Computed values

Within PET-OMAD-S (machine-learned potential), MgSc₅N₆ [C2/m, monoclinic] (remark: without LO-TO splitting) is found to have a highest optical phonon frequency at Γ of 654 cm-1.